{"compound": "Nb₂BiCsO₇", "space_group": "Pmc2₁, No. 26", "system": "at 300 K", "method": "DFT-r2SCAN", "median free path of the heat carriers [nm]": 19, "median group velocity of heat-carrying phonons [km/s]": 2.0, "median τ of heat-carrying phonons [ps]": 9.2}
{"compound": "Ca2RhTiO6", "space_group": "P21/c", "system": "at 300 K", "method": "DFT-r2SCAN", "median free path of the heat carriers [nm]": 37, "median group velocity of heat-carrying phonons [km/s]": 4.0, "median τ of heat-carrying phonons [ps]": 7.2}
{"compound": "NaAcS2", "space_group": "I41/amd", "system": "at 300 K", "method": "r2SCAN+rVV10", "median free path of the heat carriers [nm]": 48, "median group velocity of heat-carrying phonons [km/s]": 1.9, "median τ of heat-carrying phonons [ps]": 17}
{"compound": "NbSr₅N₅", "space_group": "Pbcm, No. 57", "system": "at 300 K", "method": "DFT-r2SCAN", "median free path of the heat carriers [nm]": 29, "median group velocity of heat-carrying phonons [km/s]": 2.6, "median τ of heat-carrying phonons [ps]": 11}
{"compound": "AgTeO₄", "space_group": "P2₁/c, No. 14", "system": "at 600 K", "method": "DFT-r2SCAN", "median free path of the heat carriers [nm]": 22, "median group velocity of heat-carrying phonons [km/s]": 2.8, "median τ of heat-carrying phonons [ps]": 7.9}
{"compound": "Tl2Mn2O7", "space_group": "Fd-3m", "system": "at 600 K", "method": "r2SCAN+U", "median free path of the heat carriers [nm]": 2.6, "median group velocity of heat-carrying phonons [km/s]": 2.7, "median τ of heat-carrying phonons [ps]": 1.6}
{"compound": "MgS", "space_group": "R3m, No. 160", "system": "at 600 K", "method": "DFT-r2SCAN", "median free path of the heat carriers [nm]": 27, "median group velocity of heat-carrying phonons [km/s]": 3.3, "median τ of heat-carrying phonons [ps]": 7.2}
{"compound": "GdZnAsO", "space_group": "P4/nmm", "system": "at 300 K", "method": "DFT-r2SCAN", "median free path of the heat carriers [nm]": 20, "median group velocity of heat-carrying phonons [km/s]": 2.2, "median τ of heat-carrying phonons [ps]": 9.8}
{"compound": "Mg3Al2Si3O12", "space_group": "Ia-3d", "system": "at 600 K", "method": "DFT-r2SCAN", "median free path of the heat carriers [nm]": 1.3, "median group velocity of heat-carrying phonons [km/s]": 3.3, "median τ of heat-carrying phonons [ps]": 0.46}
{"compound": "VOBr", "space_group": "Pmmn, No. 59", "system": "at 600 K", "method": "r2SCAN+U+rVV10", "median free path of the heat carriers [nm]": 6.1, "median group velocity of heat-carrying phonons [km/s]": 2.8, "median τ of heat-carrying phonons [ps]": 2.6}
{"compound": "AgPdO₅P", "space_group": "P1̄, No. 2", "system": "at 300 K", "method": "DFT-r2SCAN", "median free path of the heat carriers [nm]": 5.4, "median group velocity of heat-carrying phonons [km/s]": 2.1, "median τ of heat-carrying phonons [ps]": 2.7}
{"compound": "TaMnLaSrO₆", "space_group": "Pc, No. 7", "system": "at 300 K", "method": "r2SCAN+U", "median free path of the heat carriers [nm]": 39, "median group velocity of heat-carrying phonons [km/s]": 2.8, "median τ of heat-carrying phonons [ps]": 11}
{"compound": "In₂FeBiO₆", "space_group": "R3, No. 146", "system": "at 300 K", "method": "r2SCAN+U", "median free path of the heat carriers [nm]": 62, "median group velocity of heat-carrying phonons [km/s]": 2.6, "median τ of heat-carrying phonons [ps]": 17}
{"compound": "PbSr₃F₈", "space_group": "I4/mmm, No. 139", "system": "at 300 K", "method": "DFT-r2SCAN", "median free path of the heat carriers [nm]": 31, "median group velocity of heat-carrying phonons [km/s]": 2.3, "median τ of heat-carrying phonons [ps]": 12}
{"compound": "Ca₂N₂F", "space_group": "C2/c, No. 15", "system": "at 600 K", "method": "DFT-r2SCAN", "median free path of the heat carriers [nm]": 11, "median group velocity of heat-carrying phonons [km/s]": 3.3, "median τ of heat-carrying phonons [ps]": 3.1}
{"compound": "TaCs₃S₄", "space_group": "Pnma, No. 62", "system": "at 300 K", "method": "r2SCAN+rVV10", "median free path of the heat carriers [nm]": 2.8, "median group velocity of heat-carrying phonons [km/s]": 1.0, "median τ of heat-carrying phonons [ps]": 2.9}
{"compound": "DyAl₃B₄O₁₂", "space_group": "R32, No. 155", "system": "at 600 K", "method": "DFT-r2SCAN", "median free path of the heat carriers [nm]": 8.6, "median group velocity of heat-carrying phonons [km/s]": 3.2, "median τ of heat-carrying phonons [ps]": 2.2}
{"compound": "A7 P", "space_group": "R3̄m, No. 166", "system": "at 600 K", "method": "r2SCAN+rVV10", "median free path of the heat carriers [nm]": 12, "median group velocity of heat-carrying phonons [km/s]": 3.5, "median τ of heat-carrying phonons [ps]": 3.0}
{"compound": "MoYN₃", "space_group": "Ama2, No. 40", "system": "at 300 K", "method": "DFT-r2SCAN", "median free path of the heat carriers [nm]": 33, "median group velocity of heat-carrying phonons [km/s]": 3.5, "median τ of heat-carrying phonons [ps]": 11}
{"compound": "Lu₂CAt₂", "space_group": "P3̄m1, No. 164", "system": "at 600 K", "method": "r2SCAN+rVV10", "median free path of the heat carriers [nm]": 9.7, "median group velocity of heat-carrying phonons [km/s]": 1.8, "median τ of heat-carrying phonons [ps]": 5.5}
{"compound": "MnBaSbF", "space_group": "P4/nmm, No. 129", "system": "at 300 K", "method": "r2SCAN+rVV10", "median free path of the heat carriers [nm]": 31, "median group velocity of heat-carrying phonons [km/s]": 2.0, "median τ of heat-carrying phonons [ps]": 14}
{"compound": "Ba₂Te₃", "space_group": "P1̄, No. 2", "system": "at 300 K", "method": "r2SCAN+rVV10", "median free path of the heat carriers [nm]": 13, "median group velocity of heat-carrying phonons [km/s]": 1.6, "median τ of heat-carrying phonons [ps]": 7.0}
{"compound": "stannite CdCu₂SiTe₄", "space_group": "I4̄2m, No. 121", "system": "at 300 K", "method": "r2SCAN+rVV10", "median free path of the heat carriers [nm]": 120, "median group velocity of heat-carrying phonons [km/s]": 1.9, "median τ of heat-carrying phonons [ps]": 50}
{"compound": "CoZn₂TeO₆", "space_group": "C2/c, No. 15", "system": "at 600 K", "method": "r2SCAN+U", "median free path of the heat carriers [nm]": 49, "median group velocity of heat-carrying phonons [km/s]": 3.0, "median τ of heat-carrying phonons [ps]": 13}